Calculated properties

CaCoIn6 (P4/mmm) was studied in r2SCAN meta-GGA, where its d ln μ/d ln V of the magnetic moment μ equals 6.97 and its incompressibility K equals 53.3 GPa.